CaEuTe2 (No. 166) by r²SCAN+rVV10 -> plasma frequency 0.49 eV, r.m.s. Fermi speed 2.02 ×10⁵ m/s, λ × ρ0 597 ×10⁻¹⁶ Ω m², ħω_p,min 0.47 eV, largest principal plasma frequency 0.50 eV, ρλ product along the best axis 566 ×10⁻¹⁶ Ω m²
KNa2AuS2 (No. 58) by HSE06 -> theoretical band gap 3.66 eV
CrMn2B4 (No. 71) by r2SCAN -> formation energy -0.42 eV atom⁻¹
Cu3PS4 (copper thiophosphate) (No. 31) by r2SCAN -> rms displacement of Cu along the a axis at 298 K 0.120 Å, RMS atomic displacement (Cu, b axis, 298 K) 0.116 Å, rms vibrational amplitude of copper in the c direction at 298 K 0.107 Å, rms displacement of P along the a axis at 298 K 0.079 Å, RMS atomic displacement (P, b axis, 298 K) 0.078 Å, rms vibrational amplitude of phosphorus in the c direction at 298 K 0.075 Å
LaPdSb (No. 194), holes by r²SCAN + SOC (remark: The undoped crystal's own electrons and holes change the coefficient by 10 μV/K or more up to 10²⁰ per cm³ at 300 K, up to 10²⁰ at 600 K and up to 10²⁰ at 900 K, and the second set's often at heavier doping and lower temperature too. Those values, of which some even have their sign reversed, hang on the overlap, and on giving electrons and holes the same relaxation time) -> 600 K Seebeck coefficient when doped to 1e+18 carriers per cubic centimeter -6 uV/K, 600 K Seebeck coefficient when doped to 1e+19 carriers per cubic centimeter -5 uV/K, 600 K Seebeck coefficient when doped to 1e+20 carriers per cubic centimeter 7 uV/K, 600 K Seebeck coefficient when doped to 1e+21 carriers per cubic centimeter 26 uV/K
Eu3Ga2P4 (No. 15), 151Eu Mössbauer effect by r2SCAN -> average Mössbauer isomer shift (IS) referenced to EuF3 -10.1 mm/s
WGeAs (No. 12), (001) facet by r2SCAN -> surface energy 1.56 J/m²
BaBiSbO6 (No. 163), Nd_{Bi} by r²SCAN with HSE06 band edges -> no-phonon line energy for electron trapping by the defect in charge state -1 0.99 eV, reorganization energy for electron capture by the q = -1 defect 0.91 eV, average phonon energy ⟨ħω⟩ for electron trapping at a defect of charge -1 47 meV, HR factor S, lower limit (e⁻ capture, charge state -1) 19.4, classical nonradiative multiphonon (NMP) barrier for electron capture in charge state -1 0.00 eV
Co5ZnGeSi (No. 59) by r2SCAN -> density ρ 8.58 g/cm^3, decomposition energy ΔEd (compound minus competing phases) 37 meV/atom, cohesive energy per atom 4.33 eV atom⁻¹, electronic density of states at the Fermi level N(EF) 0.47 per eV per atom
Sr5Ga2P6 (Pbam) by r²SCAN+rVV10 -> ΔE_hull 18 meV/atom, cohesive energy per atom 3.96 eV atom⁻¹, density ρ 3.92 g/cm^3
V2Au3Sb4 (P63/mmc) by r2SCAN -> V 3d PDOS per atom integrated over occupied states 4.1, centre of gravity of the occupied V 3d states with respect to the Fermi energy -1.62 eV, Au 5d PDOS per atom integrated over occupied states 9.7, centre of gravity of the occupied Au 5d states with respect to the Fermi energy -5.04 eV, Sb 5s PDOS per atom integrated over occupied states 1.7, centre of gravity of the occupied Sb 5s states with respect to the Fermi energy -9.79 eV
Au3NbTe4 (No. 215), biaxially strained by -2% in the (110) plane by PBEsol (remark: without LO-TO splitting) -> ω_max(Γ) 227 1/cm
Ti6O9(BO3)N (No. 174) by r²SCAN, of the electrons alone, at long wavelengths -> linear birefringence 0.236, refractive index (RI) 2.444
Ba3YN3 (P63/mmc) by r2SCAN -> mean atomic volume 27.3 Å3/atom
C6H6IP (No. 11), -0.8% axial strain in the [010] direction by HSE06+D3 -> theoretical band gap 3.59 eV
BaGeS3 (No. 14), (10-1) facet, terminated by BaS over S by r²SCAN+rVV10 -> surface energy 0.56 J/m²
MgHg2Cd2Se5 (No. 119), conduction electrons by r²SCAN + SOC (remark: The undoped crystal's own electrons and holes change the coefficient by 10 μV/K or more up to 10¹⁸ per cm³ at 900 K, and the second set's often at heavier doping and lower temperature too. Those values hang on the gap, and on giving electrons and holes the same relaxation time. r2SCAN usually makes a gap too narrow. HSE06 gives these bands a gap of 0.87 eV) -> 600 K Seebeck coefficient when doped to 1e+18 carriers per cubic centimeter -266 uV/K, 600 K Seebeck coefficient when doped to 1e+19 carriers per cubic centimeter -114 uV/K
Zr2ON2 (Pnma) by HSE06 -> theoretical band gap 0.73 eV
AuCl5 (No. 63) by r²SCAN+rVV10 shifted to the HSE06 gap -> refractive index for 589 nm light polarised parallel to the a-axis 2.60, refractive index along the b axis at 589 nm 2.42, n (E ∥ c, λ = 589 nm) 2.32
fluorite calcium fluoride, Y_{Ca}-V_{F} associate by HSE06 -> pairing energy (positive = bound) for Fermi level at the host's own trapped hole's level -0.62 eV, pairing energy (positive = bound) for EF at midgap -0.62 eV, pairing energy (positive = bound) for neutral defects 1.27 eV
Sc2Ni12Ge7 (P-6) by r2SCAN -> plasma frequency 2.11 eV, r.m.s. Fermi speed 2.48 ×10⁵ m/s, λ × ρ0 29.0 ×10⁻¹⁶ Ω m², ħω_p,min 1.85 eV, largest principal plasma frequency 2.56 eV, ρλ product along the best axis 21.9 ×10⁻¹⁶ Ω m²
MgCd2ZnO4 (No. 74), (001) facet by r2SCAN -> surface energy 0.79 J/m²
ordered In0.5Ga0.5O (No. 166) by r2SCAN -> magnetic moment per atom 0.00 μB per atom
MnCoP (P-62m), on the lattice of MnRhP by HSE12s -> theoretical band gap 0.00 eV
Tl2PdCl4 (P4/mmm) by r²SCAN + SOC -> VB spin splitting 0.00 meV, valence-band linear Rashba/Dresselhaus spin-splitting coefficient 0.00 eV Å, CB spin splitting 0.00 meV, conduction-band spin-splitting coefficient α 0.00 eV Å
ScSi2NbO8 (No. 119) by LDA -> formation energy -3.26 eV atom⁻¹
Sc4HfIn5 (No. 123) by r2SCAN -> volume scaling exponent of the magnetic moment 0.59, bulk modulus (K) 77.8 GPa
ZnScInSe3 (No. 11) by r²SCAN + SOC -> Eg (r2SCAN+SOC) 1.02 eV
ordered Ga0.25Al0.75Sb (No. 215), Sb_{i} by r²SCAN+rVV10 with HSE06 band edges -> no-phonon line energy for hole trapping by the defect in charge state 0 0.70 eV, Franck-Condon shift dFC for capture of a hole by a center of charge 0 0.59 eV, mean phonon energy of the q → q + 1 hole-capture transition with q = 0 8 meV, Huang–Rhys factor (lower bound) for hole capture in the 0 charge state 78.2, classical barrier height Eb for nonradiative h⁺ capture at q = 0 0.01 eV
Bi2Sn2Se5 (No. 164), holes by HSE06 + SOC -> maximum S²σ/τ at 300 K 28 ×10¹⁰ W/(m K² s), maximum S²σ/τ at 600 K 56 ×10¹⁰ W/(m K² s), maximum S²σ/τ at 900 K 63 ×10¹⁰ W/(m K² s)
Y3Cu4Si2 (No. 12) by r2SCAN -> optical reflectivity R at 450 nm 34 %, optical reflectivity R at 550 nm 56 %, optical reflectivity R at 633 nm 62 %, optical reflectivity R at 650 nm 64 %
PrAuIn (No. 189) by r2SCAN -> average Bader charge of Pr 1.54 e, average Bader charge of Au -1.50 e, average Bader charge of In -0.04 e